According to r²SCAN, tetragonal Hf5FeCo4 (P4/mmm) has a shear modulus of elasticity of 82.9 GPa, a modulus of elasticity of 210 GPa, a Poisson's coefficient ν of 0.27, a mass density of 12.4 g/cm^3, a bulk modulus of 152 GPa and an A^U of 0.03. According to r²SCAN, V3W3B8 (Pmm2) has a shear modulus of elasticity of 230 GPa, a modulus of elasticity of 557 GPa, a Poisson's coefficient ν of 0.21, a mass density of 10.3 g/cm^3, a bulk modulus of 319 GPa and an A^U of 0.09. According to r2SCAN+rVV10, orthorhombic Lu(OH)2Cl (Pnma) has a shear modulus of elasticity of 38.4 GPa, a modulus of elasticity of 96.4 GPa, a Poisson's coefficient ν of 0.25, a mass density of 6.03 g/cm^3, a bulk modulus of 62.1 GPa and an A^U of 0.62. According to r²SCAN, orthorhombic BaSm2ZnO5 (Pnma) has a shear modulus of elasticity of 59.4 GPa, a modulus of elasticity of 155 GPa, a Poisson's coefficient ν of 0.30, a mass density of 7.38 g/cm^3, a bulk modulus of 132 GPa and an A^U of 0.79. According to r²SCAN, monoclinic Zr5Al2SiN (Cc) has a shear modulus of elasticity of 88 GPa and a modulus of elasticity of 216 GPa. According to r²SCAN, monoclinic La2GaSi2 (C2/m) has a shear modulus of elasticity of 47.7 GPa, a modulus of elasticity of 117 GPa, a Poisson's coefficient ν of 0.23, a mass density of 5.51 g/cm^3, a bulk modulus of 70.9 GPa and an A^U of 0.54. According to r²SCAN, Ti2SiC MAX phase has a shear modulus of elasticity of 128 GPa and a modulus of elasticity of 308 GPa. At the r2SCAN+rVV10 level, tetragonal SrYBi (I4/mmm) shows a shear modulus of elasticity of 23.9 GPa, a modulus of elasticity of 59.6 GPa, a Poisson's coefficient ν of 0.25, a mass density of 6.17 g/cm^3, a bulk modulus of 38.8 GPa and an A^U of 0.24.